Simulation summary

Ga₃PtScY₂Ge₂ [No. 38] | DFT (r2SCAN) | hull distance 14 meV per atom | E_coh per atom 4.68 eV/atom | electronic DOS g(EF) 0.46 per eV per atom | unenhanced Sommerfeld coefficient γ 9.81 mJ/(mol K²) | theoretical density 7.46 g/cm3 | formation energy with SOC -0.879 eV/atom
Ac₂AgIrO₈ (actinium silver iridium oxide) [No. 2] | DFT (r2SCAN) | hull distance 72 meV per atom | E_coh per atom 5.13 eV/atom | electronic DOS g(EF) 0.08 per eV per atom | unenhanced Sommerfeld coefficient γ 2.3 mJ/(mol K²) | theoretical density 8.59 g/cm3 | formation energy with SOC -1.826 eV/atom
Sr₂PdAgAl₄ intermetallic [No. 38] | DFT (r2SCAN) | hull distance 18 meV per atom | E_coh per atom 3.58 eV/atom | electronic DOS g(EF) 0.42 per eV per atom | unenhanced Sommerfeld coefficient γ 7.84 mJ/(mol K²) | theoretical density 4.47 g/cm3
Pt₅Au intermetallic [No. 12] | DFT (r2SCAN) | hull distance 41 meV per atom | E_coh per atom 5.26 eV/atom | electronic DOS g(EF) 1.42 per eV per atom | unenhanced Sommerfeld coefficient γ 20.16 mJ/(mol K²) | theoretical density 20.76 g/cm3 | formation energy with SOC 0.033 eV/atom
SrNiSi (strontium nickel silicide) [No. 198] | DFT (r2SCAN) | hull distance 0.0 meV per atom | E_coh per atom 4.26 eV/atom | electronic DOS g(EF) 0.20 per eV per atom | unenhanced Sommerfeld coefficient γ 1.38 mJ/(mol K²) | theoretical density 4.66 g/cm3
Y₃Ir₂Sn₃ intermetallic [No. 63] | DFT (r2SCAN) | hull distance 12 meV per atom | E_coh per atom 5.44 eV/atom | electronic DOS g(EF) 0.48 per eV per atom | unenhanced Sommerfeld coefficient γ 9.12 mJ/(mol K²) | theoretical density 9.06 g/cm3 | formation energy with SOC -0.883 eV/atom
Hf2RuPd [P4/mmm] | DFT (r2SCAN) | hull distance 61 meV per atom | E_coh per atom 6.49 eV/atom | electronic DOS g(EF) 0.66 per eV per atom | unenhanced Sommerfeld coefficient γ 6.20 mJ/(mol K²) | theoretical density 13.41 g/cm3 | formation energy with SOC -0.719 eV/atom
Bi₄Te₅Se [No. 12] | r2SCAN+rVV10 | hull distance 99 meV per atom | E_coh per atom 2.75 eV/atom | electronic DOS g(EF) 0.04 per eV per atom | unenhanced Sommerfeld coefficient γ 0.9 mJ/(mol K²) | theoretical density 7.37 g/cm3 | formation energy with SOC -0.140 eV/atom